Simulation summary

## V2O5 (P21/c)
r2SCAN+rVV10 results
maximum phonon frequency: 1094 1/cm
zone-center wavenumber νLO of the highest longitudinal mode: 1094 1/cm